DFT results

With PBEsol+DMFT at 600 K with a fixed double counting, we obtain for CoNiSe$_{4}$ (space group P2$_{1}$/c) (double counting: fixed, kelvin: 600) a magnetic ions' share of the states at the poorer edge of the gap by DMFT, taken as 0 if there is no gap or a wide band sets it of 0.0 % and an electronic heat capacity coefficient by DMFT of 22.2 mJ/(mol K²).
Calculations on beta-TiFeH (space group Pmma) (double counting: fixed, kelvin: 600) with PBEsol+DMFT at 600 K with a fixed double counting yield a magnetic ions' share of the states at the poorer edge of the gap by DMFT, taken as 0 if there is no gap or a wide band sets it of 0.0 % and an electronic heat capacity coefficient by DMFT of 9.6 mJ/(mol K²).
Calculations on Pd$_{3}$PbO$_{6}$ (space group Cmmm) with PBEsol+DMFT at 600 K yield a magnetic ions' share of the states at the poorer edge of the gap by DMFT, taken as 0 if there is no gap or a wide band sets it of 0.0 % and an electronic heat capacity coefficient by DMFT of 20 mJ/(mol K²).
With PBEsol+DMFT at 600 K with a fixed double counting, we obtain for Fe$_{2}$CoNiSe$_{8}$ (space group P$\bar{1}$) (double counting: fixed, kelvin: 600) a magnetic ions' share of the states at the poorer edge of the gap by DMFT, taken as 0 if there is no gap or a wide band sets it of 0.0 % and an electronic heat capacity coefficient by DMFT of 42 mJ/(mol K²).
Calculations on Ti$_{6}$YCl$_{16}$ (space group Pnnm) with PBEsol+DMFT at 600 K yield a magnetic ions' share of the states at the poorer edge of the gap by DMFT, taken as 0 if there is no gap or a wide band sets it of 0.0 % and an electronic heat capacity coefficient by DMFT of 108 mJ/(mol K²).
Calculations on OsNiSe$_{4}$ (space group P2$_{1}$/c) with PBEsol+DMFT at 600 K with a fixed double counting yield a magnetic ions' share of the states at the poorer edge of the gap by DMFT, taken as 0 if there is no gap or a wide band sets it of 0.0 % and an electronic heat capacity coefficient by DMFT of 13.2 mJ/(mol K²).
With PBEsol+DMFT at 600 K with a fixed double counting, we obtain for Ga$_{2}$Ni$_{5}$Te$_{4}$ (space group P$\bar{3}$m1) a magnetic ions' share of the states at the poorer edge of the gap by DMFT, taken as 0 if there is no gap or a wide band sets it of 0.0 % and an electronic heat capacity coefficient by DMFT of 15 mJ/(mol K²).
With PBEsol+DMFT at 600 K, we obtain for NaCu3Co4O12 (space group Im-3) (double counting: following, kelvin: 600) a magnetic ions' share of the states at the poorer edge of the gap by DMFT, taken as 0 if there is no gap or a wide band sets it of 0.0 % and an electronic heat capacity coefficient by DMFT of 114 mJ/(mol K²).
With PBEsol+DMFT at 600 K with a fixed double counting, we obtain for V$_{2}$AgS$_{4}$ (space group C2/m) (double counting: fixed, kelvin: 600) a magnetic ions' share of the states at the poorer edge of the gap by DMFT, taken as 0 if there is no gap or a wide band sets it of 0.0 % and an electronic heat capacity coefficient by DMFT of 36.4 mJ/(mol K²).
Calculations on MgTi2O4 (space group R3m) (double counting: following, kelvin: 600) with PBEsol+DMFT at 600 K yield a magnetic ions' share of the states at the poorer edge of the gap by DMFT, taken as 0 if there is no gap or a wide band sets it of 0.0 % and an electronic heat capacity coefficient by DMFT of 22.4 mJ/(mol K²).
With PBEsol+DMFT at 600 K with a fixed double counting, we obtain for Ti$_{2}$LuSe$_{4}$ (space group C2/m) (double counting: fixed, kelvin: 600) a magnetic ions' share of the states at the poorer edge of the gap by DMFT, taken as 0 if there is no gap or a wide band sets it of 0.0 % and an electronic heat capacity coefficient by DMFT of 34.3 mJ/(mol K²).
With PBEsol+DMFT at 600 K with a fixed double counting, we obtain for NiMoP (space group P$\bar{6}$2m) (double counting: fixed, kelvin: 600) a magnetic ions' share of the states at the poorer edge of the gap by DMFT, taken as 0 if there is no gap or a wide band sets it of 0.0 % and an electronic heat capacity coefficient by DMFT of 6.9 mJ/(mol K²).
Calculations on V2P (space group Pmmn) (double counting: fixed, kelvin: 600) with PBEsol+DMFT at 600 K with a fixed double counting yield a magnetic ions' share of the states at the poorer edge of the gap by DMFT, taken as 0 if there is no gap or a wide band sets it of 0.0 % and an electronic heat capacity coefficient by DMFT of 11.4 mJ/(mol K²).